Simulation summary

Calculations on Y2ScSb2 (P4/mbm, No. 127) with r²SCAN+rVV10 yield an energy above hull of 80 meV/atom, a cohesive energy of 4.80 eV/atom, a states at Fermi level of 0.55 per eV per atom, an unenhanced Sommerfeld coefficient of 6.45 mJ/(mol K²), a density of 5.85 g/cm³ and a formation energy with spin-orbit coupling of -1.100 eV/atom.
With r2SCAN meta-GGA, we obtain for MgNb2Pd9 (P4/mmm, No. 123) an energy above hull of 18 meV/atom, a cohesive energy of 4.77 eV/atom, a states at Fermi level of 0.23 per eV per atom, an unenhanced Sommerfeld coefficient of 6.5 mJ/(mol K²) and a density of 10.6 g/cm³.
Calculations on TiNb3Mn8 (Cm, No. 8) with r2SCAN meta-GGA yield a cohesive energy of 4.19 eV/atom, a states at Fermi level of 0.68 per eV per atom, an unenhanced Sommerfeld coefficient of 19.2 mJ/(mol K²) and a density of 7.29 g/cm³.
With r2SCAN meta-GGA, we obtain for Ca2Au2InAl3 (Cm, No. 8) an energy above hull of 33 meV/atom, a cohesive energy of 3.64 eV/atom, a states at Fermi level of 0.29 per eV per atom, an unenhanced Sommerfeld coefficient of 5.52 mJ/(mol K²), a density of 6.67 g/cm³ and a formation energy with spin-orbit coupling of -0.643 eV/atom.
Calculations on Mn12SiP3 (P1, No. 1) with r2SCAN meta-GGA yield an energy above hull of 44 meV/atom, a cohesive energy of 3.69 eV/atom, a states at Fermi level of 0.61 per eV per atom, an unenhanced Sommerfeld coefficient of 23.2 mJ/(mol K²) and a density of 6.16 g/cm³.
With r2SCAN meta-GGA, we obtain for SrNiZn2Ga (Imm2, No. 44) an energy above hull of 104 meV/atom, a cohesive energy of 2.71 eV/atom, a states at Fermi level of 0.44 per eV per atom, an unenhanced Sommerfeld coefficient of 5.20 mJ/(mol K²) and a density of 6.08 g/cm³.
Calculations on Ca6Mg3Zn (P21/m) with r2SCAN meta-GGA yield an energy above hull of 40 meV/atom, a cohesive energy of 1.98 eV/atom, a states at Fermi level of 0.78 per eV per atom, an unenhanced Sommerfeld coefficient of 18.4 mJ/(mol K²) and a density of 1.96 g/cm³.
Measurements on Ni3Al (Pm-3m) find a cohesive energy of 4.62 eV per atom (L1_2), a Sommerfeld coefficient of 35.732 mJ/(mol K²) and a density of 7.5 g/cm³. Calculations on gamma′-trinickel aluminide (Ni3Al) (Pm-3m, No. 221) with r2SCAN meta-GGA yield an energy above hull of 0.0 meV/atom, a cohesive energy of 4.81 eV/atom, a states at Fermi level of 0.51 per eV per atom, an unenhanced Sommerfeld coefficient of 4.80 mJ/(mol K²) and a density of 7.69 g/cm³.
With r2SCAN meta-GGA, we obtain for CaN2 (calcium pernitride) (I4/mmm, No. 139) an isochoric heat capacity (50 K) of 7.5 J/(mol K), an isochoric heat capacity (100 K) of 28.5 J/(mol K), an isochoric heat capacity (200 K) of 51.9 J/(mol K), an isochoric heat capacity (298 K) of 59.7 J/(mol K), an isochoric heat capacity (600 K) of 68.1 J/(mol K) and an isochoric heat capacity (1000 K) of 71.7 J/(mol K).
Calculations on Ga3Sn4 (C2/m, No. 12) with r2SCAN meta-GGA yield an energy above hull of 147 meV/atom, a cohesive energy of 2.93 eV/atom, a states at Fermi level of 0.45 per eV per atom, an unenhanced Sommerfeld coefficient of 7.35 mJ/(mol K²), a density of 6.73 g/cm³ and a formation energy with spin-orbit coupling of 0.148 eV/atom.
Calculations on PrHo3S6 (P21/m) with r2SCAN meta-GGA yield a vibrational entropy (50 K) of 34 J/(mol K), a vibrational entropy (100 K) of 106 J/(mol K), a vibrational entropy (200 K) of 232 J/(mol K), a vibrational entropy (298 K) of 321 J/(mol K), a vibrational entropy (600 K) of 488 J/(mol K) and a vibrational entropy (1000 K) of 614 J/(mol K).
With r2SCAN meta-GGA, we obtain for GdWO4Cl (C2/m, No. 12) an isochoric heat capacity (50 K) of 38.5 J/(mol K), an isochoric heat capacity (100 K) of 80.5 J/(mol K), an isochoric heat capacity (200 K) of 120.4 J/(mol K), an isochoric heat capacity (298 K) of 138.6 J/(mol K), an isochoric heat capacity (600 K) of 161.0 J/(mol K) and an isochoric heat capacity (1000 K) of 169.4 J/(mol K).